At the r2SCAN shifted to the HSE06 gap level, BaKAsO4 (No. 62) shows a static index of refraction (electronic only) of 1.70, an ε∞ of 2.89, a RI at 589 nm of 1.72, a static electronic birefringence of 0.015, a Δn at 589 nm of 0.015 and an Abbe value of 55.

According to r2SCAN+U shifted to the HSE06 gap, WLiCs2F6 (No. 59) has a static index of refraction (electronic only) of 1.60, an ε∞ of 2.55, a RI at 589 nm of 1.61, a static electronic birefringence of 0.003, a Δn at 589 nm of 0.003 and an Abbe value of 63.

At the r2SCAN+rVV10 shifted to the HSE06 gap level, K3VTe2Se2 (Fmm2) shows a static index of refraction (electronic only) of 2.44, an ε∞ of 5.97, a RI at 589 nm of 3.07, a static electronic birefringence of 0.093, a Δn at 589 nm of 0.275 and a lowest photon energy with direct absorption coefficient α_dir ≥ 1 μm⁻¹ of 1.54 eV.

According to r2SCAN shifted to the HSE06 gap, OsSbAs (No. 31) has a static index of refraction (electronic only) of 4.03, an ε∞ of 16.3, a RI at 589 nm of 4.64, a static electronic birefringence of 0.507, a Δn at 589 nm of 0.734 and a lowest photon energy with direct absorption coefficient α_dir ≥ 1 μm⁻¹ of 1.53 eV.